First-principles data

UHg2 in P6/mmm, +3.6% biaxial strain in the (0001) plane / PBEsol / net magnetization: 1.1 μ_B/atom
TiN (100) (Fm-3m)/Si (100) (Fd-3m) interface / r2SCAN+rVV10 / d_min (film–substrate): 1.84 Å / interfacial dipole: -1.95 eV
Ca2PtSn2 in C2/m / r²SCAN / imaginary part of the interband dielectric function at 0.5 eV: 28 / imaginary part of the interband dielectric function at 0.75 eV: 20 / imaginary part of the interband dielectric function at 1 eV: 15 / imaginary part of the interband dielectric function at 1.25 eV: 14 / imaginary part of the interband dielectric function at 1.5 eV: 16 / imaginary part of the interband dielectric function at 2 eV: 13
CaGaAl in P-6m2 / r²SCAN / abs(CQ) for Ga: 37.0 MHz / maximum gallium nuclear quadrupole resonance (NQR) frequency: 18.5 MHz / Al-site Vzz: 2.35 ×10²¹ V/m² / asymmetry parameter of the electric field gradient at Al: 0.00 / abs(CQ) for Al: 8.34 MHz / maximum aluminum nuclear quadrupole resonance (NQR) frequency: 2.50 MHz
monoclinic Pb3SeTe2 in C2/c / r²SCAN / average volume per atom: 33 Å³/atom
tetragonal OTl in I4/mmm / PBEsol / average volume per atom: 20 Å³/atom
orthorhombic La2PdPt in Amm2 / r²SCAN / imaginary part of the interband dielectric function at 0.5 eV: 34 / imaginary part of the interband dielectric function at 0.75 eV: 23 / imaginary part of the interband dielectric function at 1 eV: 13 / imaginary part of the interband dielectric function at 1.25 eV: 11 / imaginary part of the interband dielectric function at 1.5 eV: 12 / imaginary part of the interband dielectric function at 2 eV: 16
cubic BaH6RbRh in F-43m / r²SCAN / average volume per atom: 15 Å³/atom
BaTl2 in P63/mmc / HSE06+SOC / ratio of electrical conductivity to relaxation time at 300 K without doping: 37 ×10¹⁸ per Ω m s / ratio of electrical conductivity to relaxation time at 600 K without doping: 44 ×10¹⁸ per Ω m s / ratio of electrical conductivity to relaxation time at 900 K without doping: 52 ×10¹⁸ per Ω m s
cubic AlFe4Y in F-43m / r²SCAN / 4d-projected local density of states at the Fermi level per eV per yttrium atom: 0.75 / 3d-projected local density of states at the Fermi level per eV per iron atom: 1.07 / 3p-projected local density of states at the Fermi level per eV per aluminum atom: 0.56
2H-tantalum disulfide in P6_3/mmc / HSE06+D3(BJ) / density of states within about 0.2 eV of the Fermi energy: 0.611 states/eV per atom
hexagonal Mo3RbTe3 in P6_3/m / r2SCAN+rVV10 / shear modulus μ: 20.9 GPa / tensile modulus: 51.9 GPa / Poisson's ratio ν: 0.24 / density ρ: 6.51 g/cm³ / modulus of hydrostatic compression: 27.6 GPa / elastic anisotropy index Aᵁ: 2.8
tetragonal Ca2EuF8Na in I4/mmm / r²SCAN / abs(CQ) for Ca: 0.116 MHz / maximum calcium nuclear quadrupole resonance (NQR) frequency: 0.025 MHz / F-site Vzz: 1.73 ×10²¹ V/m² / asymmetry parameter of the electric field gradient at F: 0.78
Sc2Os5B4 in Pbam / r²SCAN / Sc-site Vzz: 3.96 ×10²¹ V/m² / asymmetry parameter of the electric field gradient at Sc: 0.32 / abs(CQ) for Sc: 21.1 MHz / maximum scandium nuclear quadrupole resonance (NQR) frequency: 4.46 MHz
karrooite (magnesium dititanate), point defect Li_{Mg} / HSE06 / (+/-) charge transition level above the VBM: 1.02 eV / (+/-) charge transition level below the CBM: 3.47 eV
Tl6Br3ClF2 in C2/m / r2SCAN+rVV10 / distance between the nearest thallium and fluorine atoms: 2.73 Å / distance between the nearest thallium and chlorine atoms: 3.09 Å / distance between the nearest thallium and bromine atoms: 3.13 Å